Computed values

At the DFT-HSE06 level, electrons in LaNb7O12 (P21/c) shows a S (300 K, doping 1e+18 cm⁻³) of -614 uV/K, a S (300 K, doping 1e+19 cm⁻³) of -416 uV/K, a S (300 K, doping 1e+20 cm⁻³) of -220 uV/K and a S (300 K, doping 1e+21 cm⁻³) of -43 uV/K.
At the r²SCAN+SOC level, electrons in Ba2ZrTiN4 (P4mm) (remark: The undoped crystal's own electrons and holes change the coefficient by 10 μV/K or more up to 10¹⁸ per cm³ at 900 K, and the second set's often at heavier doping and lower temperature too. Those values hang on the gap, and on giving electrons and holes the same relaxation time. r2SCAN usually makes a gap too narrow. HSE06 gives these bands a gap of 1.86 eV) shows a S (300 K, doping 1e+18 cm⁻³) of -463 uV/K, a S (300 K, doping 1e+19 cm⁻³) of -265 uV/K and a S (300 K, doping 1e+20 cm⁻³) of -79 uV/K.
At the r²SCAN+SOC level, n-type carriers in Sr₃AlSb₃ (Cmce) (remark: The undoped crystal's own electrons and holes change the coefficient by 10 μV/K or more up to 10¹⁹ per cm³ at 900 K, and the second set's often at heavier doping and lower temperature too. Those values hang on the gap, and on giving electrons and holes the same relaxation time. r2SCAN usually makes a gap too narrow. HSE06 gives these bands a gap of 0.83 eV) shows a S (300 K, doping 1e+18 cm⁻³) of -398 uV/K, a S (300 K, doping 1e+19 cm⁻³) of -208 uV/K, a S (300 K, doping 1e+20 cm⁻³) of -76 uV/K and a S (300 K, doping 1e+21 cm⁻³) of -35 uV/K.
According to r²SCAN+SOC, hole carriers in Li₄MoO₅ (P1̄) has a S (300 K, doping 1e+18 cm⁻³) of 750 uV/K, a S (300 K, doping 1e+19 cm⁻³) of 551 uV/K, a S (300 K, doping 1e+20 cm⁻³) of 353 uV/K and a S (300 K, doping 1e+21 cm⁻³) of 160 uV/K.
At the r²SCAN+SOC level, hole carriers in CaNb₂O₄ (Pbcm) shows a S (300 K, doping 1e+18 cm⁻³) of 447 uV/K, a S (300 K, doping 1e+19 cm⁻³) of 253 uV/K, a S (300 K, doping 1e+20 cm⁻³) of 95 uV/K and a S (300 K, doping 1e+21 cm⁻³) of 25 uV/K.
According to HSE06+SOC, n-type carriers in Cu₃POSe₃ (Cm) has a S (300 K, doping 1e+18 cm⁻³) of -336 uV/K, a S (300 K, doping 1e+19 cm⁻³) of -157 uV/K, a S (300 K, doping 1e+20 cm⁻³) of -83 uV/K and a S (300 K, doping 1e+21 cm⁻³) of -39 uV/K.
According to HSE06+SOC, n-type carriers in LiSrN (P4₂/mmc) has a S (300 K, doping 1e+18 cm⁻³) of -327 uV/K, a S (300 K, doping 1e+19 cm⁻³) of -147 uV/K and a S (300 K, doping 1e+20 cm⁻³) of -40 uV/K.
According to r²SCAN+SOC, holes in ScInO3 (Pnma) has a S (300 K, doping 1e+18 cm⁻³) of 588 uV/K, a S (300 K, doping 1e+19 cm⁻³) of 391 uV/K, a S (300 K, doping 1e+20 cm⁻³) of 203 uV/K and a S (300 K, doping 1e+21 cm⁻³) of 71 uV/K.